crystal  symmetry  functional  remark  magnetic moment [μB per formula unit]
MnRuAs4  P2/m  PBEsol+SOC  other calculations of this phase find no net moment  1.50
rhombohedral ZrMn3K2F12  R-3m, #166  PBE+U  another spin order may be lower  5.00
orthorhombic FeMgO2  Pmmm, #47  GGA-PBEsol  -  0.00
monoclinic BaSe2S  P21, #4  r2SCAN+rVV10  -  0.00
orthorhombic Cd5Hg5Te2S8  Pmc21, #26  r2SCAN+rVV10  -  0.00
monoclinic SnHgSbAs  Cc, #9  r2SCAN+rVV10  -  0.00
Ta7MnFe8Sb8  F-43m  r²SCAN  -  0.00
cubic Mn3V  Fm-3m, #225  r²SCAN  -  0.7